Calculated properties

r²SCAN run on NiRh4Al3 [P4/mmm] finished: magnetisation μ0M = 0.20 T, spin polarisation at the Fermi level = -37 %
r²SCAN run on CoNi4Zn5 [P4/mmm] finished: magnetisation μ0M = 0.14 T, spin polarisation at the Fermi level = -9 %
r²SCAN run on triclinic CuP4O11 [P-1] finished: magnetisation μ0M = 0.059 T
r²SCAN run on cubic FeIrCuGa [F-43m] finished: magnetisation μ0M = 0.70 T, spin polarisation at the Fermi level = -29 %
r²SCAN run on cubic Na16Ba6N [Im-3m] finished: magnetisation μ0M = 0.038 T, spin polarisation at the Fermi level = 32 %
r2SCAN+U run on triclinic Fe3Cr2Ti(PO4)6 [P1] finished: magnetisation μ0M = 0.054 T
r²SCAN run on monoclinic MgNi11 [C2/m] finished: magnetisation μ0M = 0.63 T, spin polarisation at the Fermi level = -66 %
r2SCAN+U run on triclinic Li2MnNpO6 [P1] finished: magnetisation μ0M = 0.43 T